Q: What does r2SCAN meta-GGA give for KBBF (KBe2(BO3)F2) (R-3c, #167) (temp. 300 K)?
A: The median velocity of phonons carrying heat along the best-conducting direction is 3.2 km/s and the median lifetime of the phonons responsible for heat conduction along the easiest heat-flow direction is 1.1 ps.

Task: estimate the r2SCAN+rVV10 result for Zr3TiS8 (R-3m, #166) (temp. 300 K).
Answer: 100 × F_cubic/F_harmonic at classical thermal displacements 18, 4ph percentage of the scattering rate of heat-carrying modes 15 and off-diagonal contribution to lattice thermal conductivity in percent 5

Q: What does r2SCAN+rVV10 give for BaCeAgTe2Se (Cmcm, #63)?
A: The electric field gradient Vzz at Te is 15.0 ×10²¹ V/m², the asymmetry parameter of the electric field gradient at Te is 0.07, the electric field gradient Vzz at Se is 10.7 ×10²¹ V/m² and the asymmetry parameter of the electric field gradient at Se is 0.96.

Q: What does r2SCAN meta-GGA give for KLiS (P4/nmm, #129)?
A: The B/G is 1.61, the longitudinal sound velocity is 5.28 km/s, the speed of sound (transverse waves) is 3.08 km/s, the Debye velocity is 3.42 km/s, the θ_Debye is 366 K and the κ_min is 0.82 W m-1 K-1.